When Sr3Pt on amorphous SiO2 is calculated with r²SCAN with HSE06 band edges (remark: a learned potential made the glass; doubtful), the hole Schottky barrier is 6.34 eV.
When ScIr₂SiB (I4mm) is calculated with r2SCAN meta-GGA, the hyperbolic window width is 0.15 eV and the average interband ε₂ between 800 and 2500 nm is 21.
When Zr₅FeZn₂ (Pbam) is calculated with r2SCAN meta-GGA, the cell volume per atom is 20 A^3/atom.
When ZnSnP₂O₇ (P1̄) is calculated with r2SCAN meta-GGA, the n(P 3p) per atom summed over filled states is 1.1, the phosphorus 3p band centre (filled states only, valence band top at zero) is -6.60 eV, the n(O 2p) per atom summed over filled states is 5.1 and the oxygen 2p band centre (filled states only, valence band top at zero) is -4.28 eV.